CoPd3Pt4 (space group I4/mmm) by r2SCAN -> energy above the convex hull 10 meV per atom, cohesive energy (E_coh) 5.05 eV per atom, DOS(EF) 0.89 per eV per atom, bare Sommerfeld coefficient 16.88 mJ/(mol K²), crystal density 16.29 g/cm^3, E_form (SOC) -0.075 eV per atom
Ti2VC3 (space group P-3m1), double counting: fixed, bands: r2scan, kelvin: 600 by r2SCAN+DMFT at 600 K with a fixed double counting -> magnetic-ion PDOS normalized to the total DOS at the poorer DMFT gap edge (0 when the gap is absent or determined by a wide band) 0.00 %, electronic heat capacity coefficient by DMFT 5.58 mJ/(mol K²)
Y2MgZn6 (space group P-3m1) by r2SCAN -> energy above the convex hull 79 meV per atom, cohesive energy (E_coh) 2.38 eV per atom, DOS(EF) 0.66 per eV per atom, bare Sommerfeld coefficient 13.95 mJ/(mol K²), crystal density 5.88 g/cm^3
BaPtNiAs2 (space group I-4m2) by PBEsol+DMFT -> Sommerfeld parameter γ 10.295 mJ/(mol K²)
amorphous Hf59Si41 oxynitride with 33% N by r2SCAN+rVV10 (remark: a learned potential made the glass) -> S_vib(300 K) 2.10 k_B per atom, zero-point vibrational energy 83.8 meV per atom
ScNbIn (space group I4mm) by PBEsol+DMFT -> Sommerfeld parameter γ 9.228 mJ/(mol K²)
Sc2RuCo3 (space group R-3m) by PBEsol+DMFT -> Sommerfeld parameter γ 30.120 mJ/(mol K²)
TiCo6Ge6 (space group P6/mmm) by PBEsol+DMFT -> Sommerfeld parameter γ 28.65 mJ/(mol K²)
C18H12CuS12 (space group P-1), -0.75% biaxial strain in the (010) plane by PBEsol+DMFT -> Sommerfeld parameter γ 21.67 mJ/(mol K²)
Pt7Zn12 (space group Pbam) by r2SCAN -> energy above the convex hull 1 meV per atom, cohesive energy (E_coh) 3.56 eV per atom, DOS(EF) 0.23 per eV per atom, bare Sommerfeld coefficient 10.5 mJ/(mol K²), crystal density 12.85 g/cm^3, E_form (SOC) -0.517 eV per atom
HfZr4TiN6 (space group P4mm) by PBEsol+DMFT -> Sommerfeld parameter γ 11.38 mJ/(mol K²)
WFePt4 (space group P4/mmm) by r2SCAN -> energy above the convex hull 24 meV per atom, cohesive energy (E_coh) 6.20 eV per atom, DOS(EF) 0.58 per eV per atom, bare Sommerfeld coefficient 8.22 mJ/(mol K²), crystal density 19.02 g/cm^3, E_form (SOC) -0.281 eV per atom
amorphous Sn55Si28In17 oxide by r2SCAN+rVV10 (remark: a learned potential made the glass) -> S_vib(300 K) 2.24 k_B per atom, zero-point vibrational energy 77.5 meV per atom
La3Fe2O10 (space group C2/m) by r2SCAN+U -> energy above the convex hull 134 meV per atom, DOS(EF) 0.22 per eV per atom, bare Sommerfeld coefficient 7.8 mJ/(mol K²), crystal density 5.94 g/cm^3
Ca2Zn3AlGe4 (space group P-4m2) by r2SCAN -> energy above the convex hull 59 meV per atom, cohesive energy (E_coh) 3.12 eV per atom, DOS(EF) 0.16 per eV per atom, bare Sommerfeld coefficient 3.7 mJ/(mol K²), crystal density 5.05 g/cm^3
Ag2SnV3S6 (space group P-62m) by r2SCAN -> energy above the convex hull 130 meV per atom, cohesive energy (E_coh) 4.16 eV per atom, DOS(EF) 0.57 per eV per atom, bare Sommerfeld coefficient 16.2 mJ/(mol K²), crystal density 5.31 g/cm^3, E_form (SOC) -0.767 eV per atom